Calculated properties

r2SCAN meta-GGA predicts that magnesium platinum iridium oxide (MgPtIrO6) (P-31c) has an E_hull of 75 meV/atom, a cohesive energy per atom of 4.65 eV/atom, a mass density of 8.43 g/cc and a formation energy with SOC of -1.170 eV/atom.
PET-OMat-S (machine-learned potential) gives Sr2MnZnO2SeS (P3m1) (1 + 1 superlattice) a bulk modulus B of 56 GPa.
GGA-PBEsol gives ordered In0.6Ga0.4Sb (Cm) an elastic Debye temperature θD of 214.4 K.
r2SCAN meta-GGA gives strontium iodide (SrI4) (C2/m) a G-modulus of 3 GPa and an elastic modulus of 9 GPa.
r²SCAN+rVV10 and r²SCAN predicts that tin oxide (Sn5O6) (P21/c) has an effective LO phonon energy ħω_LO of 60 meV.
GGA-PBEsol gives the (1 1 -1) facet of β-B2HfO5 a surface ionization potential of 6.94 eV.
r2SCAN meta-GGA predicts that Rh4CuGa5 intermetallic (P4/mmm) has a bulk modulus B of 188 GPa.
r²SCAN+rVV10 predicts that the (1 0 0) facet of La2S3 (dilanthanum trisulfide) (Pnma) (top layer S, then S and LaS) has a shift of the outer S atoms toward the vacuum, relative to the slab midplane of -0.26 Å.
r2SCAN meta-GGA gives yttrium silver indium oxide (YAg2InO4) (P-3m1) (at a temperature of 600 K) a phonon thermal conductivity in the a direction inside one 100 nm grain of 3.8 W/m-K, a grain-interior phonon thermal conductivity parallel to b at 100 nm grain size of 3.8 W/m-K and a grain-interior phonon thermal conductivity parallel to c at 100 nm grain size of 4.8 W/m-K.
r2SCAN meta-GGA predicts that Gd2Pt3InGa4 (Cmc21) (remark: metallic, and in good metals electrons carry most of the heat) has a Pugh ratio (K/G) of 2.81, a longitudinal wave speed cL of 3.90 km/s, a shear wave velocity of 1.91 km/s, an average acoustic velocity of 2.15 km/s, a TD of 241 K and a minimum lattice contribution to the thermal conductivity of 0.61 W/m-K.
HSE06 + spin-orbit coupling predicts that electrons in aluminum tungsten oxide (AlWO4) (C2/m) has a Seebeck coefficient S at T = 900 K and doping concentration 1e+18 cm⁻³ of -814 uV/K, a Seebeck coefficient S at T = 900 K and doping concentration 1e+19 cm⁻³ of -616 uV/K, a Seebeck coefficient S at T = 900 K and doping concentration 1e+20 cm⁻³ of -417 uV/K and a Seebeck coefficient S at T = 900 K and doping concentration 1e+21 cm⁻³ of -218 uV/K.
GGA-PBEsol predicts that Hf2RuAl3 intermetallic (P63/mmc) (uniaxial strain ε = +2.4% along [11-20]) has an atomic volume of 16.7 Å^3/atom.
r2SCAN meta-GGA predicts that Mg6RhAu2 intermetallic (P-3m1) has a computed energy gap of 0.00 eV.
GGA-PBEsol gives a neutral Ba monovacancy (next to 3 Ag and 2 Pt) in Ba4PtAg2 intermetallic (P-1) (35 atoms per supercell) a density of states N(E) averaged over approximately EF ± 0.4 eV of 0.620 states/eV per atom.
r2SCAN meta-GGA gives L10 GaMn (at a temperature of 300 K) a frequency below which phonons contribute 50% of κL of 132 1/cm and a frequency below which phonons contribute 90% of κL of 192 1/cm.
r²SCAN shifted to the HSE06 gap predicts that barium gold indium oxide (Ba2AuInO4) (P4/mmm) has a long-wavelength refractive index of 2.07, a high-frequency dielectric constant of 4.28, an optical constant n at 589 nm of 2.14, a long-wavelength Δn of 0.107, a Δn(589 nm) of 0.129 and a constringence of 20.
r2SCAN meta-GGA predicts that ordered Sr0.75Ca0.25Si2 (R32) has an average volume of strontium atoms by Bader partitioning of 19.5 Å³, an average volume of calcium atoms by Bader partitioning of 15.3 Å³ and an average volume of silicon atoms by Bader partitioning of 25.1 Å³.
HSE06 hybrid DFT predicts that the (110) surface of Cu2InGaTe2Se2 (C2) (ending in Cu over Se, from the bulk band edges) has a surface ionization potential of 5.29 eV.
r2SCAN meta-GGA predicts that nickel iridium antimonide (NiIrSb) (P4/nmm) has an unscreened plasma energy of the conduction electrons of 3.18 eV, a lowest unscreened intraband plasma energy over electric-field directions of 2.79 eV, a lowest plasmon excitation energy of 21.68 eV, a percentage of solar radiation absorbed by an opaque slab of 46 %, a daylight transmission at 10 nm thickness of 24 % and a spectral width of the hyperbolic regime of 0.00 eV.
GGA-PBE gives AlB2-type magnesium diboride (P6/mmm) a single-crystal elastic constant C33 of 264 GPa, a single-crystal elastic constant C44 of 70.2 GPa and a single-crystal elastic constant C66 of 182 GPa.
MACE-MPA-0 (machine-learned potential) predicts that a Sb dopant on a Pb site (site 2 of 3) in ordered PbSe0.25Te0.75 (Pmmm) (1 out of 16) has a ΔE_sub of 0.90 eV.
r2SCAN meta-GGA predicts that CsHgBeF6 (C2) has a maximum local spin magnetic moment μ_spin within a sphere of 0.30 μ_B.
HISS predicts that a sheet of BiGaSb2Se6 (remark: doubtful) has an electron affinity χ of 4.69 eV.
r2SCAN meta-GGA gives Sr3Ta4O12F2 (R-3m) an E_hull of 23 meV/atom, a cohesive energy per atom of 6.89 eV/atom, a mass density of 6.86 g/cc and a formation energy with SOC of -3.405 eV/atom.